Within r²SCAN, Zr3Mg4 (I4/mmm) is found to have a CIELAB lightness L* of 81, a color coordinate a* of 2, a CIELAB b* of 2 and a colour coordinate C* (CIELAB) of 3.
CsCl-type PdMn was studied in GGA-PBEsol (remark: not the ground state; doubtful), where its average electron speed at the Fermi level equals 4.894 10⁵ m/s.
Within r²SCAN, PtAgLi2F8 (Cmmm) is found to have an effective mass of holes in the a direction of 1.9 m_0 and an effective mass of holes in the c direction of 16 m_0.
Within derived from r2SCAN and from the RPA on formation and cohesion (on r2SCAN's orbitals), chalcopyrite silver indium disulfide (I-42d) is found to have a random-phase approximation energy of formation relative to the DFT value of 0.04 eV/atom.
Within r²SCAN, Mg2Ba2GeSi (P4mm) is found to have a CIELAB lightness L* of 76, a color coordinate a* of -2, a CIELAB b* of 3 and a colour coordinate C* (CIELAB) of 3.
Within r2SCAN+rVV10, BeTlRbBr4 (P21/m) is found to have a formation energy of -1.38 eV/atom.
A sulfur dopant on a tellurium site (STe) (site 3 of 4) in Cd4MgSeTe4 (Cm) (1 in every 12 substituted) was studied in HSE, where its computed largest gap near E_F equals 1.329 eV and its computed HOMO-LUMO energy gap ΔE_HL equals 1.329 eV.
Within r2SCAN with HSE06 band edges, an oxygen vacancy defect (VO) in ZnCa5O6 (C2/m) (8j site at (0.24, 0.34, 0.75)) (remark: further charges may be stable) is found to have a no-phonon line energy for hole trapping by the defect in charge state +1 of 2.84 eV, an average vibrational quantum for hole capture by a center of charge +1 of 48 meV and an emission maximum assuming radiative hole capture by a center of charge +1 of 1.81 eV.
Within r²SCAN, AgCu4Ca (F-43m) is found to have a real part of the dielectric function at 633 nm of -7.5 and an ε_2 at 633 nm of 12.
ZnIr3Sc2 (P-3m1) was studied in r²SCAN, where its minimum Sc–Ir interatomic distance equals 2.64 angstrom and its minimum Ir–Zn interatomic distance equals 2.70 angstrom.
NiCoZr2 (Fm-3m) was studied in r²SCAN, where its K_0 equals 136 GPa.
Within r2SCAN+U, manganese(III) orthophosphate (MnPO4) (C2/c) (at 300 kelvin) is found to have a median v_g (heat carriers, lowest-κ direction) of 2.0 km s⁻¹ and a median relaxation time of heat-carrying phonons along the lowest-κ direction of 6.1 ps.
Zr2WS3Se3 (P3m1) was studied in rVV10, where its formation energy equals -1.08 eV/atom.
LaCm3O4Cl4 (Amm2) was studied in r²SCAN, where its number of electrons in occupied 5f states per curium atom equals 7.1, its centroid of the occupied Cm 5f PDOS (VBM set to zero) equals -0.99 eV, its number of 2p electrons per oxygen atom in filled states equals 4.8, its occupied O 2p band centre relative to the VBM equals -2.20 eV, its number of 3p electrons per chlorine atom in filled states equals 5.4 and its occupied Cl 3p band centre relative to the VBM equals -2.69 eV.
Within r²SCAN, NiZr3Sb7 (Pnma) is found to have a Ni-site V_zz of 1.50 ×10²¹ V/m², a η_Q(Ni) of 0.75, an absolute value of eQV_zz/h at the nickel nucleus of 5.86 MHz and a highest nuclear quadrupole resonance frequency of nickel of 3.19 MHz.
Within r²SCAN, YHfCu2Sn2 (P-3m1) is found to have an Y-site V_zz of -5.32 ×10²¹ V/m², a η_Q(Y) of 0.00, a Hf-site V_zz of -6.18 ×10²¹ V/m², a η_Q(Hf) of 0.00, an absolute value of eQV_zz/h at the hafnium nucleus of 503 MHz and a highest nuclear quadrupole resonance frequency of hafnium of 108 MHz.
Within r²SCAN, Sc2GaAl3 (Fmmm) is found to have a Ga-site V_zz of 4.60 ×10²¹ V/m², a η_Q(Ga) of 0.05, an absolute value of eQV_zz/h at the gallium nucleus of 19.0 MHz and a highest nuclear quadrupole resonance frequency of gallium of 9.51 MHz.
Within r²SCAN, TlCeO5P (C2/c) is found to have a Tl-site V_zz of -14.0 ×10²¹ V/m², a η_Q(Tl) of 0.74, a Ce-site V_zz of 25.2 ×10²¹ V/m², a η_Q(Ce) of 0.54, a P-site V_zz of 0.59 ×10²¹ V/m² and a η_Q(P) of 0.19.
Within r2SCAN+rVV10 with HSE06 band edges, fcc Al (110)/tetragonal InGaP2 (112) [zincblende (110)] (remark: this method failed a lab check: a barrier's change between two metals on one substrate) is found to have an n-type Schottky barrier height of 1.04 eV and a p-type Schottky barrier height of 0.741 eV.
Within SevenNet-l3i5 (machine-learned potential), Ge2Te5 (C2/m) is found to have a mean atomic volume of 31.9 A^3/atom.
An aluminum dopant on a magnesium site (AlMg) in Hf2MgO5 (Cmcm) was studied in r2SCAN with HSE06 band edges (remark: further charges may be stable), where its spectral width of the emission at T = 300 K (h⁺ capture, initial q = 0) equals 0.73 eV.
In3O4F (Cc) was studied in r²SCAN, where its K_0 equals 140 GPa.
Within r2SCAN, at 300 K with vibrations, Ti4MgN5 (Immm) is found to have a V(300 K) from r2SCAN with phonon contributions of 9.63 A^3/atom.
Within r2SCAN+rVV10 with HSE06 band edges, an iron dopant on a zinc site (FeZn) in ZnTbCsSe3 (Cmcm) (at the allowed chemical potentials that minimize its formation energy) is found to have an E_form at the VBM (q = +1) of -0.78 eV, an E_form at the VBM (q = 0) of 0.23 eV, an E_form at the VBM (q = -1) of 2.16 eV and an E_form at the VBM (q = -2) of 5.29 eV.
Within HSE06+D3(BJ), SbAsSSe2 (C2/m) (remark: doubtful: the gap is so narrow that the bands may be crossed or inverted) is found to have a computed E_gap of 0.11 eV.
A (110)-oriented surface of cubic lanthanum orthochromite (terminated by half a plane of O over LaCrO) was studied in r2SCAN+U, where its bulk CBM minus lowest unoccupied surface-state energy equals 0.22 eV and its isotropic surface stress f (tensile positive) equals 1.1 N/m.
C5H8N2O4S (P21/c) was studied in r2SCAN+rVV10, where its DOS effective mass m_d* of the conduction band equals 12 m_0, its effective DOS N_c (T = 300 K) equals 1.1e+21 per cm³, its energy separation to the next conduction band equals 0.00 eV, its hole effective mass m_p* equals 8.6 m_0, its valence band DOS mass equals 6.3 m_0 and its effective density of states in the valence band at 300 K equals 3.9e+20 per cm³.
Within r²SCAN, AuZrHfN (Cmcm) is found to have a DOS at E_F of 0.24 per eV per atom.
Within r2SCAN+U shifted to the HSE06 gap, NiTeO4 (P21/c) is found to have a long-wavelength refractive index of 2.07, a high-frequency dielectric constant of 4.28, a n(589 nm) of 2.14, a static electronic birefringence of 0.114, a birefringence Δn at 589 nm of 0.109 and a photon energy at which the direct absorption coefficient reaches 1 μm⁻¹ of 3.27 eV.
Within r2SCAN+rVV10, SrTcCl6 (R-3) is found to have a computed E_gap of 1.92 eV.
PaRbTe3 (P63/mmc) was studied in r2SCAN+rVV10 (remark: elastically unstable), where its C11 equals 30.5 GPa, its C12 equals 12.6 GPa, its C13 equals 6.4 GPa, its C33 equals 43.9 GPa and its C44 equals -3.4 GPa.
Within r2SCAN+U+rVV10, CrSbBr6 (C2) is found to have a formation energy of -0.80 eV/atom.